compound & symmetry & case & method & remark & net magnetic moment μ [μB/atom] & lab value \\
\hline
Ti4TaBi & P-1, #2 & - & r2SCAN & - & 0.32 & - \\
Sc3CoPt2 & P4/mmm, #123 & - & PBEsol & - & 0.07 & - \\
rhenium(VI) fluoride (ReF6) & R-3, #148 & at 4 GPa & r2SCAN+D3(BJ) & - & 0.14 & - \\
Ba2GdNpO6 & Fm-3m, #225 & - & r2SCAN+U & - & 0.90 & - \\
Fe13Ge3 & Pm-3m, #221 & +0.75% biaxial strain in the (001) plane & r2SCAN & - & 2.09 & - \\
Cs2UO2(NO3)4 & P21/c & - & r2SCAN+rVV10 & - & 0.00 & - \\
double perovskite Sr2NiUO6 & - & - & r2SCAN+U+rVV10 & the magnetic order is undecided & 0.00 & - \\
TiGaSn & Cmmm, #65 & - & r2SCAN & - & 0.00 & - \\
D022-Mn3Ga & I4/mmm & - & optB88-vdW & - & 0.44 & saturation moment per atom 0.25 μB (tetragonal D0_22, approximate value) \\
Sc3CuAl3 & Imm2 & - & r2SCAN & - & 0.11 & - \\
(010)-oriented Cr4N surface & Fdd2, #43 & 4.6 Å film & PBEsol & doubtful & 0.22 & - \\
Tl2VBr2Cl4 & C2/m, #12 & - & r2SCAN+U+rVV10 & - & 0.00 & - \\
CaHf(BO3)2 & R3, #146 & - & PBE0 & - & 0.00 & - \\
Cu3MoSe4 & P-43m, #215 & - & r2SCAN+rVV10 & - & 0.12 & - \\
Heusler HfCo2Sn & Fm-3m, #225 & - & PBEsol & - & 0.49 & saturation moment per atom 0.388 μB (at 4.2 or 5 K) \\
MnRuCu3As & P3m1, #156 & - & r2SCAN & - & 0.72 & - \\